DFT results

crystal & symmetry & case & theory & remark & result \\
\hline
TaLaBa$_{2}$O$_{6}$ & C2/m & (001)-oriented surface, half a layer of La termination above O, from the bulk band edges & HSE06 hybrid DFT & - & surface ionization potential 3.80 eV \\
Hg$_{2}$Cd$_{3}$S$_{4}$Te & Imm2 & (100)-plane biaxial strain: +1.5% & DFT (PBEsol) & - & strain energy E$_{s}$ 3.093 meV atom⁻¹; mean biaxial stress (tension positive) 1.198 GPa \\
Chevrel phase InMo6Se8 & R-3 & - & r2SCAN meta-GGA & - & second-order elastic constant C$_{15}$ -3.2 GPa \\
CuLi$_{4}$I$_{5}$ & R3m & - & HSE06 hybrid DFT & - & calculated band gap E$_{g}$ 3.50 eV \\
V$_{2}$HgCeO$_{8}$ & I-4m2 & - & r2SCAN meta-GGA & - & distance to the convex hull 2 meV atom⁻¹; E$_{coh}$ 5.51 eV/atom; mass density 5.75 g/cm³; formation energy with SOC -2.464 eV/atom \\
cubic lead selenide (100)/cubic silver hexafluoroantimonate (100) & - & - & r²SCAN+rVV10 with HSE06 band edges & - & valence-band offset (PbSe minus AgSbF$_{6}$) 3.11 eV \\
trigonal Rb$_{3}$KNa$_{2}$Bi$_{2}$ & P3m1 & for T = 300 K & r²SCAN+rVV10 & - & phonon thermal conductivity (κ$_{ph}$) 0.79 W/m-K; κ$_{L}$ (isotopically pure) 0.79 W/m-K; lattice thermal conductivity including grain-boundary scattering (100 nm grains) 0.62 W/m-K; lattice thermal diffusivity 0.81 mm²/s; isochoric heat capacity Cv 0.98 MJ/(m³ K); heat-capacity-weighted phonon–phonon linewidth in per cent of frequency 3.4 \\
GaMg$_{2}$PN$_{4}$ & Pmn2$_{1}$ & - & r²SCAN+rVV10 & - & bulk elastic modulus 173 GPa \\
Zn$_{0.62}$In$_{0.38}$O$_{1.19}$ glass & - & - & r2SCAN meta-GGA & a learned potential made the glass & dielectric constant κ (static) 12.600 \\
Mn$_{5}$Si & Amm2 & - & r2SCAN meta-GGA & - & mean net atomic charge of Mn from Bader analysis 0.16 e; mean net atomic charge of Si from Bader analysis -0.81 e \\
Th$_{4}$NiN$_{4}$ & P4/nmm & (001)-oriented surface, spin-paired calculation & r2SCAN meta-GGA & - & surface formation energy 1.08 J m-2 \\
amorphous Si2N2O & - & N vacancy, mean over sites & HSE06 hybrid DFT & this method failed its lab check in oxides; a learned potential made the glass & charge-state transition level (+/0) referenced to the VBM 2.69 eV; charge-state transition level (+/0) under the CBM 2.00 eV; charge-state transition level (0/-) referenced to the VBM 3.04 eV; charge-state transition level (0/-) under the CBM 1.65 eV; charge-state transition level (+/-) referenced to the VBM 2.86 eV; charge-state transition level (+/-) under the CBM 1.82 eV \\
W$_{3}$V$_{8}$Ti & P3m1 & - & r2SCAN meta-GGA & - & imaginary part of the interband dielectric function at 0.5 eV 55; imaginary part of the interband dielectric function at 0.75 eV 46; imaginary part of the interband dielectric function at 1 eV 48; imaginary part of the interband dielectric function at 1.25 eV 45; imaginary part of the interband dielectric function at 1.5 eV 43; imaginary part of the interband dielectric function at 2 eV 35 \\
Co$_{2}$Fe$_{8}$Si & C2/m & (401)-oriented surface & r2SCAN meta-GGA & - & surface formation energy 2.43 J m-2 \\
WNi9Si2 & P4/mmm & - & r2SCAN meta-GGA & - & imaginary part of the interband dielectric function at 0.5 eV 41; imaginary part of the interband dielectric function at 0.75 eV 51; imaginary part of the interband dielectric function at 1 eV 45; imaginary part of the interband dielectric function at 1.25 eV 46; imaginary part of the interband dielectric function at 1.5 eV 54; imaginary part of the interband dielectric function at 2 eV 32 \\
ZnY$_{2}$O$_{4}$ & C2/m & - & r2SCAN meta-GGA & - & calculated direct gap E$_{g}$^dir 3.54 eV \\